CuC3NH4I [No. 2], V_N, reservoirs: phases into which the host would decompose
functional: r2SCAN+rVV10 with HSE06 band edges
defect formation energy at mid-gap: 0.52 eV

FrEuMo2O8 [P-3m1]
functional: hybrid DFT (HSE06)
computed min. direct gap: 3.81 eV

CuHg2GaSe4 [No. 121]
functional: r2SCAN+rVV10
compression modulus: 61 GPa

Y2PtGa [No. 11]
functional: DFT (r2SCAN)
11 component of the elastic stiffness tensor in Voigt notation: 130 GPa
12 component of the elastic stiffness tensor in Voigt notation: 72.4 GPa
13 component of the elastic stiffness tensor in Voigt notation: 63.9 GPa
22 component of the elastic stiffness tensor in Voigt notation: 125 GPa
23 component of the elastic stiffness tensor in Voigt notation: 86.8 GPa
33 component of the elastic stiffness tensor in Voigt notation: 89.5 GPa

Mo3BN5 [No. 55]
functional: DFT (r2SCAN)
remark: the magnetic order is undecided
site magnetic moment (max.): 0.17 μ_B
μ_0M_s: 0.05 T
absolute value of the spin polarization at E_F: 22 %
energy gain of the FM state over the most stable alternative spin configuration: 0.0 meV per magnetic atom

BaAgScF6 [No. 163]
functional: DFT (r2SCAN)
hydrostatic pressure coefficient of the energy gap: -8.6 meV/GPa
computed volumetric deformation potential of the energy gap: 0.40 eV
computed change in the smallest direct energy gap per unit volumetric strain: 0.40 eV
B: 47.1 GPa

La3Ir0.5Ta0.5O7 [Cmcm], random alloy
functional: DFT (r2SCAN)
density ρ: 7.29 g/cm^3
relative excess volume V^E/V_Vegard: 0.4 %

Sr2Ir4Sn3Bi [P-4m2]
functional: DFT (r2SCAN)
reflectivity at 450 nm: 40 %
reflectivity at 550 nm: 52 %
reflectivity at 633 nm: 59 %
reflectivity at 650 nm: 61 %

NaMgF3(101) grown on monoclinic BiVO4(010)
functional: r2SCAN+rVV10
work of separation: 1.08 J/m^2
shortest interatomic distance across the interface: 2.10 angstrom
interfacial dipole energy: -0.226 eV

Ba2Sc2Sb2S [No. 139]
functional: r2SCAN+rVV10
N(E_F): 0.94 per eV per atom

C10H12O3N2 [No. 1]
functional: r2SCAN+rVV10
24 component of the elastic stiffness tensor in Voigt notation: 0.2 GPa
25 component of the elastic stiffness tensor in Voigt notation: 1.3 GPa
26 component of the elastic stiffness tensor in Voigt notation: 5.7 GPa
34 component of the elastic stiffness tensor in Voigt notation: -2.4 GPa
35 component of the elastic stiffness tensor in Voigt notation: 2.8 GPa
36 component of the elastic stiffness tensor in Voigt notation: 0.2 GPa

BaSe(100) grown on Mg2Sn(110)
functional: r2SCAN+rVV10
work of separation: 0.708 J/m^2
shortest interatomic distance across the interface: 2.86 angstrom
interfacial dipole energy: -1.91 eV

TaFeN4 [No. 18]
functional: DFT (PBEsol)
formation enthalpy: -0.19 eV per atom

MnBi2O6 [No. 162]
functional: MS2
remark: not the ground state
electronic density of states near the Fermi level (within about 0.2 eV): 0.315 states/eV per atom
spin polarization near the Fermi level: -0.21 %
maximum atom-resolved spin moment: 2.655 μ_B

Rh3VS4 [No. 215]
functional: DFT (r2SCAN)
ε_2 at 3 eV excluding the intraband (Drude) term: 14
ε_2 at 5 eV excluding the intraband (Drude) term: 3.5

Pd2PtZn6 [C2/c]
functional: DFT (r2SCAN)
mean Bader basin volume V_Bader of Pd: 17.3 Å^3
mean Bader basin volume V_Bader of Pt: 19.8 Å^3
mean Bader basin volume V_Bader of Zn: 12.0 Å^3